## Ag3CuCa4Te4F4 (space group I-42m)
DFT-r2SCAN results
volume of the unit cell: 652.8 Å³
number of formula units Z: 2

## TaFeS4 (space group P-6m2)
PBE+D3(BJ) results
unit cell volume: 103.5 Å³
number of formula units Z: 1

## Y2La4B2N7 (space group C2/m)
r2SCAN+rVV10 results
cell volume V (30 atoms): 442.8 Å³
volume per atom: 14.76 Å³

## AgYS2 (space group P-42_1m)
DFT-r2SCAN results
unit cell volume (Z = 2): 175.3 Å³

## InAgLi2 (space group F-43m)
DFT-PBEsol results
conventional cell volume: 272.5 Å³
number of formula units Z: 4

## W2Cr3Sc (space group Cm)
r2SCAN+rVV10 results
volume of the conventional unit cell: 169.8 Å³
number of atoms in the cell: 12

## GaInScMg (space group Pmmm)
AM05 results
cell volume (Z = 1): 78.08 Å³

## Si2C3 (space group C2/m)
rev-vdW-DF2 results
cell volume V (Z = 4): 200.8 Å³

## AlInAsSb (space group Pm)
SevenNet-0 (machine-learned potential) results
unit cell volume: 237.0 Å³
number of formula units Z: 2

## AlMnSi (space group I4mm)
TM results
volume of the unit cell: 70.97 Å³
number of atoms in the cell: 6

## marcasite ferrous disulfide
PET-OMAD-S (machine-learned potential) results
unit cell volume: 77.98 Å³
number of atoms in the cell: 6

## wurtzite AlP (space group P63mc)
PET-OMAD-S+D3(BJ) (machine-learned potential) results
unit cell volume (4 atoms): 79.87 Å³

## BiSnHf2Sb2 (space group Cm)
DFT-r2SCAN results
unit cell volume (24 atoms): 588.7 Å³

## Co4WNb (space group F-43m)
MACE-MPA-0 (machine-learned potential) results
volume of the conventional unit cell (Z = 4): 296.8 Å³

## Al5Ag3 (space group Cm)
DFT-PBEsol results
cell volume: 259.5 Å³
number of formula units Z: 2

## IrKSe2 (space group P-3m1)
optB88-vdW results
conventional cell volume (4 atoms): 94.57 Å³